Calculated properties

According to a learned potential (on structures that it relaxed and DFT didn't), Ba3Lu2O6 (I4/mmm, #139) (ion: Cu, by: interstitial, directions: 1) has a migration barrier for interstitial Cu along the easiest path, by a learned potential of 0.387 eV. At the a learned potential (on structures that it relaxed and DFT didn't) level, Zn2Al3CrO8 (R-3m, #166) (ion: Cu, by: interstitial, directions: 1) shows a migration barrier for interstitial Cu along the easiest path, by a learned potential of 0.473 eV.